Computed values

* Ba3Pd2Zn2 (space group Immm): DFT (r2SCAN) energy above the hull (EAH) 43 meV/atom, crystal binding energy relative to isolated atoms 2.92 eV/atom, N(E_F) 0.65 per eV per atom, band value of the electronic specific heat coefficient 10.71 mJ/(mol K²), mass density 5.96 g/cm^3
* NiPdV2O8 (space group P-3m1): r2SCAN+U C_v(50 K) 24 J/(mol K), C_v(100 K) 85 J/(mol K), C_v(200 K) 174 J/(mol K), C_v(298 K) 218 J/(mol K), C_v(600 K) 271 J/(mol K), C_v(1000 K) 288 J/(mol K)